CaNiPd3O8 (R-3m), neutral O vacancy, O-rich; DFT (r2SCAN); energy of formation: 1.85 eV
iron(III) metaphosphate (FeP₃O₉) (P-1, no. 2); hybrid DFT (HSE06); calculated direct band gap: 3.51 eV
Na₂Mn(SO₄)₂·4H₂O (P2₁/c, no. 14); r2SCAN+U; magnetization M: 0.20 μB/atom
Y2Bi2O7 (P21), (001) surface, ending in O over Bi, from the bulk band edges; hybrid DFT (HSE06); surface IP: 6.33 eV
BiScSe3 (Pnma), (001) surface; r2SCAN+rVV10; surface IP: 5.70 eV
Ba4La2RuSbO12 (C2/m); r2SCAN and HSE06; centre of the most intense infrared absorption band: 545 cm-1; integrated molar absorption coefficient of the strongest IR band: 3069 km/mol; IR intensity summed over all modes: 21798 km/mol; wavenumber of the highest-lying longitudinal polar phonon: 714 cm-1
NaMnGe2O6 (C2/c); r2SCAN+U; mean atomic spin moment of manganese including its induced spin density: 4 Bohr magnetons
CuCrTi₂ (P4/mmm, no. 123); DFT (r2SCAN); magnitude of CQ(Cr): 10.5 MHz; maximum chromium nuclear quadrupole resonance (NQR) frequency: 5.27 MHz; electric field gradient Vzz at Cu: -2.23 ×10²¹ V/m²; asymmetry parameter of the electric field gradient at Cu: 0.00; magnitude of CQ(Cu): 11.8 MHz; maximum copper nuclear quadrupole resonance (NQR) frequency: 5.92 MHz
Mg6Pd2Au (P-3m1); DFT (r2SCAN); N(EF) including spin-orbit coupling: 0.33 per eV per atom
Sn₃Zn₃Cu₆Se₄S₈ (Cm, no. 8), S_{Se}, Wyck. 2a, frac. coords. 0.22 0 0.42, most defect-favoring growth limit; r2SCAN with HSE06 band edges; formation energy at the VBM for charge state 0: -0.03 eV
ZrNa₃F₈ (Cmcm, no. 63); DFT (r2SCAN); E_f: -3.18 eV atom⁻¹
Ni₂Pd (P-3m1, no. 164); DFT (PBEsol); vt (polycrystal): 2.902 km s⁻¹; elastic Debye temperature θD: 422.9 K
NO₂TaF₆ (Cmmm, no. 65); hybrid DFT (HSE06); calculated direct band gap: 6.12 eV; calculated electronic band gap Eg with SOC included: 6.06 eV; calculated minimum direct band gap with spin-orbit coupling: 6.12 eV
PuLi₄O₄ (C2/m, no. 12); r2SCAN+U; E_hull: 105 meV per atom; mass per unit volume: 5.26 g cm⁻³
OsCrCsO₆ (P312, no. 149); DFT (r2SCAN); electron effective mass in the ab plane: 19 m_e; c-axis electron effective mass: 41 m_e
Ga₂Hf (I4₁/amd, no. 141); DFT (r2SCAN); mass per unit volume: 10.26 g cm⁻³; decomposition energy (negative if stable): -7 meV per atom; E_coh per atom: 4.54 eV atom⁻¹; density of states at the Fermi level: 0.29 per eV per atom
Bi₂Ge₀.₇₅Mn₀.₂₅Te₄ (R-3m, no. 166), randomly substituted solid solution; r2SCAN+rVV10; mixing energy: -1.3 meV per atom; regular solution parameter Ω: -0.049 eV per shared site; mass per unit volume: 7.32 g cm⁻³
sodium sulfide (Na₂S) (P4₂/mnm, no. 136); DD-r2SCANH; calculated Eg: 3.96 eV
zinc metatitanate (ZnTiO₃) (Cmc2₁, no. 36); DFT (r2SCAN); Bader partial charge averaged over Zn sites: 1.35 e; Bader partial charge averaged over Ti sites: 2.35 e; Bader partial charge averaged over O sites: -1.24 e
InRh₆Ti₅ (P2/m, no. 10); DFT (r2SCAN) (remark: metallic, and in good metals electrons carry most of the heat); Pugh's ratio B/G: 2.76; compressional wave velocity: 5.71 km s⁻¹; transverse wave speed cT: 2.82 km s⁻¹; average sound velocity: 3.17 km s⁻¹; characteristic Debye temperature Θ: 382 K; minimum phonon thermal conductivity: 1.0 W m-1 K-1
Ba3UO6 (P21/c); DFT (r2SCAN); E_hull: 0.0 meV per atom; E_coh per atom: 6.15 eV atom⁻¹; mass per unit volume: 6.68 g cm⁻³; formation energy with SOC: -3.318 eV atom⁻¹ [measured: Ba3UO6 (phase not stated): formation enthalpy = -3210.4 kJ/mol, or -3.3274 eV/atom (298.15 K, solution calorimetry)]
Y₆Ge₃AsS₂ (C2/m, no. 12); DFT (r2SCAN); electric field gradient Vzz at As: -1.94 ×10²¹ V/m²; asymmetry parameter of the electric field gradient at As: 0.85; magnitude of CQ(As): 14.6 MHz; maximum arsenic nuclear quadrupole resonance (NQR) frequency: 8.14 MHz; electric field gradient Vzz at S: -1.21 ×10²¹ V/m²; asymmetry parameter of the electric field gradient at S: 0.70
Sr4Rh3C5 (C2/m); DFT (r2SCAN); magnetization M: 0.00 μB/atom
BaCaS2 (P63/mmc); DFT (LDA); E_f: -2.44 eV atom⁻¹
IrCaSi₂ (Cmcm, no. 63); DFT (r2SCAN); unscreened intraband plasma energy: 5.31 eV; smallest principal Drude plasma energy ħω_p: 3.83 eV; lowest plasmon energy ħω_pl: 17.44 eV; plasmonic figure of merit −ε′/ε″ at 633 nm: 0.34; solar absorptivity of the opaque material: 42 %; fraction of daylight transmitted by a 10-nm-thick film: 42 %
InAl2N3 (Cmc21), electrons; HSE06 with spin–orbit coupling; S at carrier concentration 1e+18 cm⁻³ and T = 300 K: -330 uV/K; S at carrier concentration 1e+19 cm⁻³ and T = 300 K: -149 uV/K; S at carrier concentration 1e+20 cm⁻³ and T = 300 K: -41 uV/K
Au₂Pt (P-3m1, no. 164); the RPA on formation and cohesion (on r2SCAN's orbitals); E_coh (RPA): 4.01 eV atom⁻¹; compound formation energy from RPA total energies: 0.038 eV atom⁻¹
HgCdSTe (P3m1, no. 156), (11-20)-plane biaxial strain: +1.5%; DFT (r2SCAN); strain perpendicular to the (11-20) plane: -1.550 %
Hg₃Pb₃SeTe₄S (Cm, no. 8); DFT (r2SCAN); mass per unit volume: 7.423 g cm⁻³; nearest-neighbor distance averaged over all atoms: 2.790 angstrom; cell parameter a: 16.25 angstrom; cell length b: 4.567 angstrom; c-axis lattice parameter: 11.41 angstrom; lattice parameter β (conventional cell): 103.0 deg
amorphous tungsten-nickel (71 at.% W and 29 at.% Ni); DFT (r2SCAN) (remark: a learned potential made the glass; some cells are partly ordered; this method failed its lab check); total thermal conductivity κ_tot at 100 K: 2.32 W m-1 K-1; total thermal conductivity κ_tot at 150 K: 3.29 W m-1 K-1; total thermal conductivity κ_tot at 200 K: 4.21 W m-1 K-1; total thermal conductivity κ_tot at 250 K: 5.12 W m-1 K-1; total thermal conductivity κ_tot at 400 K: 7.81 W m-1 K-1; total thermal conductivity κ_tot at 500 K: 9.62 W m-1 K-1
Zn₂₂Hf (Fd-3m, no. 227); DFT (r2SCAN); N(EF) including spin-orbit coupling: 0.15 per eV per atom; cohesive energy with SOC: 1.73 eV atom⁻¹
CrMnPd6 (P4/mmm); DFT (r2SCAN) (remark: metallic, and in good metals electrons carry most of the heat); Pugh's ratio B/G: 2.75; compressional wave velocity: 4.82 km s⁻¹; transverse wave speed cT: 2.39 km s⁻¹; average sound velocity: 2.68 km s⁻¹; characteristic Debye temperature Θ: 325 K; minimum phonon thermal conductivity: 0.89 W m-1 K-1